DFT results

We ran DFT-HSE06 on LaY3C2S2 (R-3m) and found that its volume of the unit cell (hexagonal axes) is 966.7 Å³ and its number of atoms in the cell is 48.